First-principles data

MnCo4Zn (C2/m); r2SCAN; unit cell volume (12 atoms) 140.8 Å³
tetragonal Rh2YB2C (I4/mmm, tetragonal); r2SCAN; volume of the unit cell (Z = 2) 146.9 Å³
orthorhombic HfLaO (Pmma, orthorhombic); r2SCAN; unit-cell volume 1475 Å³; number of atoms in the cell 78; volume per atom 18.91 Å³
antiperovskite PbSr3O (Pm-3m, cubic); AM05; cell volume (Z = 1) 135.2 Å³